RbRuOF4 [C2/m]
functional: r²SCAN+rVV10
volume of the conventional unit cell: 202.3 Å³
number of formula units Z: 2

LiScTe2 [P-3m1]
functional: r²SCAN+rVV10
volume of the conventional unit cell (4 atoms): 102.2 Å³